- HgZnTe2 [P-4m2], Al on Zn's site, in the growth that favours it most: r2SCAN+rVV10 with HSE06 band edges defect formation energy at the valence band maximum (q = +1) -0.36 eV, defect formation energy at the valence band maximum (q = 0) 0.60 eV
- ordered Cd0.5Zn0.5Se [#156], V(Cd) center, defect formation energy minimized over growth conditions: r2SCAN+rVV10 with HSE06 band edges (remark: further charges may be stable) defect formation energy at the valence band maximum (q = +2) 1.59 eV, defect formation energy at the valence band maximum (q = 0) 1.92 eV, defect formation energy at the valence band maximum (q = -1) 2.06 eV, defect formation energy at the valence band maximum (q = -2) 3.00 eV